DFT results

1. monoclinic Au₂Pd₂In in C2/m: GGA-PBEsol (remark: doubtful) Drude plasma energy (mean over directions) 7.251 eV
2. tetragonal LaPdAlSi₂ in I-4m2: r²SCAN density 5.94 g/cm³
3. monoclinic Ho₅O₄(TeO₃)₂Cl₃ in C2/m: r²SCAN formation energy -2.9 eV per atom
4. hexagonal ScMgAg in P-62m: r²SCAN states at the Fermi level per eV per atom of its element (Sc 3d) 1.53, states at the Fermi level per eV per atom of its element (Ag 4d) 0.044
5. monoclinic Ag₂Zn₃F₈ in C2/m, fluorine-site vacancy, site 8j at 0.1 0.22 0.19, in the growth that favours it most: r²SCAN with HSE06 band edges formation energy with Fermi level at valence band top (charge +1) -0.50 eV, formation energy with Fermi level at valence band top (charge 0) 2.19 eV, formation energy with Fermi level at valence band top (charge -1) 4.56 eV
6. rhombohedral Cu₃VTe₃Se in R3m, (0001)-oriented surface, top layer V, then 3 Te, from the bulk band edges: r²SCAN surface ionization energy 4.3 eV
7. tetragonal Ag₄SSe in P4mm, mercury dopant on a silver site, 1 in 16: DFT-LDA (remark: doubtful: the moment doesn't fit the electron count, so bands are partly filled on this k-mesh) calculated gap between filled and empty levels 0.000 eV
8. monoclinic Rb₂K₃OsO₆ in C2/m: r²SCAN cohesive energy with spin-orbit coupling 3.92 eV/atom
9. CoV in Pm-3m: WC magnetic moment 0.9 μB per atom
10. tetragonal SrCuNiP₂ in I-4m2: HSE12s+SOC density of states within about 0.2 eV of the Fermi level 0.222 states/eV per atom
11. cubic MnFePtAl in F-43m: r²SCAN magnetisation 0.86 T, spin polarisation at Fermi level -24 %
12. monoclinic Ba₃In₂As₄ in C2/c: r²SCAN+rVV10 shifted to the HSE06 gap refractive index at 589 nm (at 24° from c) 3.79, refractive index at 589 nm (along b) 4.28, refractive index at 589 nm (at 24° from a) 4.26